Simulation summary

tetragonal PdAgAl2 [No. 123] | r2SCAN meta-GGA | 4d-projected electron count per Pd site in the occupied bands: 9.4 | normalized first moment of the occupied Pd 4d projected density of states about E_F: -4.12 eV | 4d-projected electron count per Ag site in the occupied bands: 9.7 | normalized first moment of the occupied Ag 4d projected density of states about E_F: -6.52 eV | 3p-projected electron count per Al site in the occupied bands: 2.4 | normalized first moment of the occupied Al 3p projected density of states about E_F: -4.40 eV
monoclinic Cu4Zn5Al [No. 12] | r2SCAN meta-GGA | 3d-projected electron count per Cu site in the occupied bands: 9.8 | normalized first moment of the occupied Cu 3d projected density of states about E_F: -3.66 eV | 3d-projected electron count per Zn site in the occupied bands: 10 | normalized first moment of the occupied Zn 3d projected density of states about E_F: -7.69 eV | 3p-projected electron count per Al site in the occupied bands: 3.1 | normalized first moment of the occupied Al 3p projected density of states about E_F: -3.99 eV